- Cu₃Ru₂Mo₃ (space group #115): DFT-r2SCAN average volume per atom 13.7 Å³ per atom
- GaZn₄Cu₄ (space group #139): DFT-r2SCAN mean ε2 over 800–2500 nm (interband only, no Drude term) 17
- Al2SbAs (space group I-42d), As vacancy: r2SCAN+rVV10 with HSE06 band edges PL band width W(300 K) for electron capture by the 0 state 0.29 eV
- AlFeMn₂ (space group #44): DFT-r2SCAN first-neighbor distance r(Mn–Fe) 2.50 Å, minimum Mn–Mn interatomic distance 2.56 Å, first-neighbor distance r(Fe–Al) 2.58 Å
- BiAuAs₂ (space group #12): DFT-r2SCAN ρ × λ (worst axis) 19.1 ×10⁻¹⁶ Ω m²
- CrNbB₃ (space group #63): DFT-r2SCAN (remark: metallic, and in good metals electrons carry most of the heat) K/μ 1.11, longitudinal speed of sound 9.20 km/s, transverse sound velocity 5.88 km/s, average sound velocity 6.46 km/s, characteristic Debye temperature Θ 921 K, minimum phonon thermal conductivity 2.7 W m⁻¹ K⁻¹
- L21 TiMn₂Si: DFT-r2SCAN CIELAB lightness L* 78, CIELAB a* 1, b* (CIELAB color) 1, C* 1
- Sr₃SbAs (space group #59): r2SCAN+rVV10 stiffness coefficient c11 73.0 GPa, stiffness coefficient c12 18.0 GPa, stiffness coefficient c13 33.0 GPa, stiffness coefficient c22 59.7 GPa, stiffness coefficient c23 17.1 GPa, stiffness coefficient c33 60.8 GPa
- DySnGe (space group Cmcm): DFT-r2SCAN ρ × λ (worst axis) 29.2 ×10⁻¹⁶ Ω m²
- Ca2RhPt3Al4 (space group P-4m2): DFT-r2SCAN real permittivity ε′ at 633 nm -9.5, Im(ε) at 633 nm 15
- HfOS (space group #198): DFT-r2SCAN magnitude of CQ(O) 1.60 MHz, highest pure quadrupole resonance frequency of oxygen 0.479 MHz, electric field gradient (EFG) Vzz at sulfur nuclei -1.93 ×10²¹ V/m², ηQ(S) 0.00, magnitude of CQ(S) 3.23 MHz, highest pure quadrupole resonance frequency of sulfur 1.62 MHz
- Cs4Ga5Al (space group C2): DFT-HSE06 calculated smallest valence-to-conduction band separation at the same k-point 0.82 eV, calculated band gap with SOC 0.56 eV
- La2Ru3Al (space group P63/mmc): DFT-r2SCAN unscreened plasma frequency 3.39 eV, rms electron group velocity at EF 3.41 ×10⁵ m/s, ρ0λ product 15.9 ×10⁻¹⁶ Ω m², minimum unscreened plasma frequency 2.95 eV, maximum plasma energy ħω_p 3.59 eV, product of bulk resistivity and mean free path (ρ0λ) along the optimal axis 14.2 ×10⁻¹⁶ Ω m²
- amorphous Si59N36B5 at 2.596 g/cm³: r2SCAN+rVV10 (remark: a learned potential made the glass; this method failed its lab check; its conductivities tend to be low) AF thermal conductivity at 100 K 0.432 W m⁻¹ K⁻¹, AF thermal conductivity at 150 K 0.633 W m⁻¹ K⁻¹, AF thermal conductivity at 200 K 0.766 W m⁻¹ K⁻¹, AF thermal conductivity at 250 K 0.854 W m⁻¹ K⁻¹, AF thermal conductivity at 400 K 0.986 W m⁻¹ K⁻¹, AF thermal conductivity at 500 K 1.03 W m⁻¹ K⁻¹
- CaNa₂P₄O₁₂ (space group #125): PBE0 calculated bandgap energy 8.28 eV
- orthorhombic ScAlN₂(010) [wurtzite (10-10)] deposited on tetragonal BaAu₂O₄(100): r2SCAN+rVV10 with HSE06 band edges barrier height for holes going from ScAlN₂ to BaAu₂O₄ 0.93 eV, barrier height for electrons going from BaAu₂O₄ to ScAlN₂ 2.13 eV
- orthorhombic SrHfO₃(010) deposited on tetragonal BaSrTi₂O₆(110) [perovskite (100)]: r2SCAN+rVV10 with HSE06 band edges barrier height for holes going from SrHfO₃ to BaSrTi₂O₆ -0.410 eV, barrier height for electrons going from BaSrTi₂O₆ to SrHfO₃ 2.03 eV
- CrCdRbBr₆ (space group #149): r2SCAN+U+rVV10 site-projected magnetic moment of Cr 2.91 μB
- Co2Cu7Sn3 (space group Imm2): DFT-PBEsol DOS near EF (about ±0.4 eV) 0.572 states/eV per atom, spin polarization around the Fermi energy -10.69 %, maximum local spin moment 0.280 μB
- Mo2S2SeTe (space group C2/m), sheet, 3 layers: HSE06+D3 energy of cleavage 0.35 J/m²
- Na2TlNiO4 (space group P2/m): DFT-HSE06 calculated bandgap energy 1.25 eV
- Ir₂NiF₉ (space group #150): r2SCAN+U first moment of the normalized phonon density of states 293 1/cm, Debye temperature from the mean phonon frequency 561 K, largest gap in the vibrational density of states (VDOS) 123 1/cm, zero-point vibrational energy (ZPVE) 54.4 meV/atom, isochoric specific heat capacity (298 K) 0.402 J/(g K)
- RhYCa (space group #107): r2SCAN+rVV10 average QTAIM charge of Ca 1.19 e, average QTAIM charge of Y 0.96 e, average QTAIM charge of Rh -2.15 e
- Cd₂Na₂Se₂S (space group #12): r2SCAN+rVV10 Bader volume averaged over Na sites 10.4 Å³, Bader volume averaged over Cd sites 21.2 Å³, Bader volume averaged over Se sites 40.2 Å³, Bader volume averaged over S sites 35.8 Å³